{"compound": "HfAl₂O₅", "space_group": "Cmcm, #63", "system": "neutral missing O atom (v(O)), O-rich limit", "method": "DFT-r2SCAN", "E_f [eV]": 6.48}